| Crystal | Space group | Functional | Result |
|---|---|---|---|
| ZnCaOS | P63mc | PBEsol | conventional cell volume (Z = 2) 135.3 Å³; volume per atom 16.91 Å³ |
| TaNbTe8 | P422 | PBEsol | unit-cell volume (10 atoms) 286.4 Å³ |